We ran derived from HSE06, and from the study of self-trapping (r2SCAN, with the carrier's self-interaction removed), with any spin-orbit correction on K$_{2}$BiF$_{7}$ (space group P2$_{1}$/c) and found that its theoretical electron polaron level relative to the valence band maximum, with any spin-orbit correction to E$_{g}$ is 2.39 eV.
When Tl3Bi3TiS8 (space group R-3m) is calculated with r2SCAN+rVV10, the energy above the hull (EAH) is 31 meV/atom, the cohesive energy is 3.62 eV/atom, the crystal density is 6.36 g/cm3 and the E$_{form}$ (SOC) is -0.577 eV/atom.